DFT results

* Nb3MnRh4 (Pmma): r2SCAN electron occupation of the 4d subshell per niobium atom 4.1, Nb 4d-band center vs. E_F (occupied states) -2.69 eV, electron occupation of the 3d subshell per manganese atom 5.5, Mn 3d-band center vs. E_F (occupied states) -3.07 eV, electron occupation of the 4d subshell per rhodium atom 8.2, Rh 4d-band center vs. E_F (occupied states) -3.04 eV
* RbHS2O7 (P21/c): r2SCAN electron occupation of the 2p subshell per oxygen atom 4.8, VBM-referenced center of mass of the occupied O 2p partial DOS -2.87 eV